Calculated properties

crystal	symmetry	system	functional	strain-induced change in total energy [meV atom⁻¹]	mean in-plane stress σ∥ (positive = tensile) [GPa]
Co1 Nb2	I4/mcm	(110) plane strained biaxially by -1.5%	PET-OMAD-S (machine-learned potential)	2.928	-2.072
HfZrO4	P-4m2	+1.2% biaxial strain in the (001) plane	DFT (PBEsol)	5.394	6.839
ilmenite-type CaSnO3	-	(0001) plane strained biaxially by -1.5%	CHGNet 0.3.0 (machine-learned potential)	3.795	-3.083
Al5 Ni3	C2/m	(001) plane strained biaxially by +1.5%	PET-OMat-S (machine-learned potential)	2.415	1.907